Calculated properties

r²SCAN gives tetragonal SrAg₂As₂ in P4/nmm a volume of the conventional unit cell (Z = 2) of 222.5 Å³. MACE-MPA-0 (machine-learned potential) predicts that tetragonal Al₃PAs₂ in I4̄m2 has a volume of the conventional unit cell of 269.2 Å³ and a number of formula units Z of 2. EAM (force field) gives hcp Ni in P63/mmc a volume of the conventional unit cell of 21.84 Å³ and a number of atoms in the cell of 2. PBEsol gives trigonal Al₂CS in P3m1 (remark: doubtful) a volume of the conventional unit cell of 61.42 Å³ and a number of formula units Z of 1. r²SCAN+U gives SrFe5OsO11 in P-3m1 a volume of the conventional unit cell of 398.9 Å³, a number of atoms in the cell of 36 and a volume per atom of 11.08 Å³. vdW-DF2 gives orthorhombic CsYHgSe₃ in Cmcm a volume of the conventional unit cell of 832.6 Å³ and a number of atoms in the cell of 24. PBE+D3(BJ) predicts that LiSb2GaSe5 in P3m1 has a volume of the conventional unit cell (Z = 1) of 205.0 Å³ and a volume per atom of 22.78 Å³. HSE06 gives orthorhombic Cu₅In₂Al₃O₁₀ in Cmcm a volume of the conventional unit cell of 912.8 Å³, a number of formula units Z of 4 and a volume per atom of 11.41 Å³. PBEsol gives cubic LiCaSnNbO₆ in F4̄3m a volume of the conventional unit cell of 502.2 Å³, a number of atoms in the cell of 40 and a volume per atom of 12.55 Å³. vdW-DF3-opt2 predicts that tetragonal RbNaS in P4/nmm has a volume of the conventional unit cell of 163.8 Å³, a number of formula units Z of 2 and a volume per atom of 27.30 Å³. r²SCAN gives monoclinic ScInAl₂O₆ in P2₁/m a volume of the conventional unit cell (Z = 2) of 230.0 Å³. MACE-MPA-0 (machine-learned potential) predicts that Al3Ag in P4/mmm has a volume of the conventional unit cell (Z = 1) of 66.71 Å³. r²SCAN predicts that tetragonal Ir₄Zn₂GaAl in P4/mmm has a volume of the conventional unit cell (8 atoms) of 108.2 Å³ and a volume per atom of 13.53 Å³. SevenNet-0 (machine-learned potential) gives tetragonal Sc₃Ir₂Sn in P4/mmm a volume of the conventional unit cell of 114.3 Å³, a number of atoms in the cell of 6 and a volume per atom of 19.05 Å³. SOGGA predicts that triclinic SrAgIBr₅ in P1 has a volume of the conventional unit cell of 286.6 Å³ and a number of atoms in the cell of 8. r²SCAN+rVV10 gives orthorhombic BaSrTiGeO₆ in Pmmm a volume of the conventional unit cell of 118.0 Å³ and a number of atoms in the cell of 10. PBEsol gives Zr3MoC4 in C2/m a volume of the conventional unit cell of 191.2 Å³ and a number of atoms in the cell of 16. PBEsol predicts that hexagonal BaSn₃ in P6₃/mmc has a volume of the conventional unit cell (8 atoms) of 244.2 Å³. r²SCAN+rVV10 predicts that rhombohedral PbSiCTe in R3m has a volume of the conventional unit cell (hexagonal axes) of 319.2 Å³ and a number of formula units Z of 3. r²SCAN gives orthorhombic CsGdHgSe₃ in Cmcm a volume of the conventional unit cell of 779.3 Å³, a number of formula units Z of 4 and a volume per atom of 32.47 Å³. r²SCAN predicts that Ni2ZnAl in P-3m1 has a volume of the conventional unit cell (12 atoms) of 139.8 Å³. r²SCAN gives rhombohedral Pb₄GeTe₅ in R3̄m a volume of the conventional unit cell (hexagonal axes) of 994.6 Å³ and a number of formula units Z of 3. r²SCAN predicts that monoclinic Ba₃Al₃N₅ in C2/c has a volume of the conventional unit cell of 1485 Å³ and a number of formula units Z of 8. PBEsol gives monoclinic Zr₅Ti₃Cd₄Au₄ in Pm a volume of the conventional unit cell (16 atoms) of 305.9 Å³.